4H-Ge
functional: PET-OMat-S (machine-learned potential)
volume of the unit cell: 191.8 Å³
number of atoms in the cell: 8